Calculated properties

r²SCAN+rVV10 run on monoclinic Ag2CdSiTe3Se [Cm] finished: isochoric heat capacity (50 K) = 96.0 J/(mol K), isochoric heat capacity (100 K) = 148.0 J/(mol K), isochoric heat capacity (200 K) = 180.8 J/(mol K), isochoric heat capacity (298 K) = 190.4 J/(mol K), isochoric heat capacity (600 K) = 196.8 J/(mol K), isochoric heat capacity (1000 K) = 198.4 J/(mol K)
r²SCAN run on tetragonal scheelite BiVO4 finished: isochoric heat capacity (50 K) = 27.6 J/(mol K), isochoric heat capacity (100 K) = 58.2 J/(mol K), isochoric heat capacity (200 K) = 95.4 J/(mol K), isochoric heat capacity (298 K) = 115.2 J/(mol K), isochoric heat capacity (600 K) = 138.0 J/(mol K), isochoric heat capacity (1000 K) = 145.2 J/(mol K)